DFT results

Tl₃BS₃ (space group P2₁/m), vacancy on the sulfur sublattice, Wyckoff position 4f (0.25, 0.59, 0.18), growth conditions most favorable for the defect; r2SCAN with HSE06 band edges (remark: further charges may be stable); formation energy with the Fermi level at midgap 1.22 eV
HoOH (space group F-43m); MACE-MPA-0 (machine-learned potential); volume per atom 11.7 A^3/atom
Cu₂HgZn₂Si₂Te₈ (space group P-4), temperature: 300; Boltzmann equation in r2SCAN; BTE-calculated mean phonon thermal conductivity κ_ph at room temperature using the r²SCAN functional 2.34 W m⁻¹ K⁻¹; κ_lat along the lowest-conductivity axis (T = 300 K, BTE, r²SCAN) 1.30 W m⁻¹ K⁻¹; ratio of largest to smallest principal lattice thermal conductivity at room temperature from the phonon Boltzmann equation at the r²SCAN level 2.20; average relative linewidth ⟨Γ/ω⟩ at room temperature from the r2SCAN phonon Boltzmann equation 1.32 %; r2SCAN BTE coherent share of κ_lat at room temperature 3.38 %
CdSiP₂ chalcopyrite, cadmium-on-phosphorus antisite; HSE (remark: further charges may be stable); emission bandwidth at room temperature for hole capture by a center of charge 0 0.28 eV
SiGeSe2S2 (space group P1), 1 + 1 superlattice; GLLB-SC; electron effective mass m* 1.27 m_e
ordered MgTe₀.₇₅S₀.₂₅ (space group Pmn2₁), substitutional lithium on the magnesium site, 4b site (0.23, 0.68, 0.0); r2SCAN+rVV10 with HSE06 band edges (remark: further charges may be stable); ZPL energy for electron capture by the 0 charge state 2.41 eV; lattice relaxation energy for electron capture by the 0 charge state 0.71 eV; mean phonon energy of the q → q − 1 electron-capture transition with q = 0 23 meV; lower bound on the electron–phonon coupling strength (Huang–Rhys S) for electron capture at defect charge 0 30.8; classical barrier for nonradiative electron capture in the 0 charge state 1.02 eV; luminescence peak if a centre of charge 0 captures an electron radiatively 1.70 eV
ordered K₂AgIn₀.₅Al₀.₅As₂ (space group I222); r2SCAN+rVV10; volume per atom 25.7 A^3/atom
Cs2NaAgF6 (space group Fm-3m); r²SCAN; phonon cut-off frequency ν_max 453 cm⁻¹; maximum longitudinal phonon frequency at the Gamma point 444 cm⁻¹; mean phonon frequency 192 cm⁻¹; Debye temperature from the first moment of the phonon density of states 367 K; width of the widest forbidden frequency range between phonon bands 108 cm⁻¹; zero-point energy 35.6 meV/atom
MnBPO₄(OH)₂ (space group P3₂21); r2SCAN+U; elastic stiffness constant C11 151 GPa; elastic stiffness constant C12 54.2 GPa; elastic stiffness constant C13 57.1 GPa; elastic stiffness constant C33 159 GPa; elastic stiffness constant C44 34.4 GPa; elastic stiffness constant C14 0.6 GPa
NiCuZn (space group Imm2); r²SCAN; bare intraband plasma frequency ħω_p 6.60 eV; lowest bare plasma energy over all polarisations 5.62 eV; first (lowest) plasmon energy 11.43 eV; Q_LSP (−ε′/ε″) at 633 nm 0.54; total solar absorptance of an opaque surface 32 %; daylight transmittance of a 10 nm film 28 %
Fe3W4N8 (space group C2/m); r²SCAN; total magnetic moment per atom 0.26 μB per atom
Ag₂Au₈In₃ (space group C2/m); r²SCAN; bare intraband plasma frequency ħω_p 6.86 eV; lowest bare plasma energy over all polarisations 6.29 eV; Q_LSP (−ε′/ε″) at 633 nm 1.5; total solar absorptance of an opaque surface 21 %; daylight transmittance of a 10 nm film 32 %; hyperbolic spectral bandwidth Δ(ħω) 0.00 eV
pyroxene CaZnGe₂O₆, substitutional lithium on the zinc site; r2SCAN with HSE06 band edges (remark: further charges may be stable); acceptor ionization energy (−1/0) 0.99 eV; (−1/0) charge transition level below the CBM 3.52 eV
Ge6SiC (space group P3m1); optB88-vdW; min. optical phonon freq. at Γ (imag. as negative) 51.22 cm⁻¹
Y₂CN₂O₂(11-20) surface (space group P-3m1), film 3.7 angstroms in thickness; GGA-PBEsol; surface EA 1.72 eV
C6H4BCl3N2S (space group C2/m); r2SCAN+D3(BJ); avg. NN distance at the S site (2 neighbors) 1.622 Å
ZnCo₂S₄ (space group Fd-3m); HSE; calculated band gap 1.73 eV
Cu₃GaAl₂Se₆(001) surface (space group C2), CuAlSe₂-terminated, with CuGaSe₂, CuAlSe₂ and CuAlSe₂ beneath, from the bulk band edges; r²SCAN; valence band maximum below the vacuum level 5.23 eV
BaPd₄Bi₂(310) surface (space group I4/mcm); r²SCAN; work function Φ 3.70 eV
Pr₄C₂Cl₅ (space group Immm); r²SCAN; shear modulus 22.9 GPa; Young's modulus of elasticity 57.6 GPa; transverse contraction ratio 0.26; mass density 4.74 g cm⁻³; bulk modulus B 39.4 GPa; universal elastic anisotropy index 1.4
ordered Mg₀.₅Cd₀.₅Te₀.₂₅Se₀.₇₅ (space group C2); r2SCAN+rVV10; rms atomic displacement of magnesium per Cartesian direction at 0 K 0.062 Å; rms atomic displacement of cadmium per Cartesian direction at 0 K 0.048 Å; rms atomic displacement of tellurium per Cartesian direction at 0 K 0.043 Å; rms atomic displacement of selenium per Cartesian direction at 0 K 0.047 Å
Sb2S3 (space group C2/m), at 300 K; r2SCAN+rVV10; phonon frequency at which cumulative κ_lat reaches 50% of the total 32 cm⁻¹; phonon frequency at which cumulative κ_lat reaches 90% of the total 103 cm⁻¹
single-layer GaSe contacted by Rh(100); r2SCAN+rVV10 with HSE06 band edges (remark: this method failed a lab check: a barrier's change between two contacts, against spectra); n-type Schottky barrier 1.082 eV; p-type Schottky barrier 1.906 eV
Mg₅Ti₁₃O₃₀ (space group Cm); r2SCAN+U shifted to the HSE06 gap; refractive index at 32° from [001] at a wavelength of 589 nm 1.92; refractive index along the b axis at 589 nm 2.00; real part of the refractive index at 589 nm with the electric field 26° off the a axis 2.10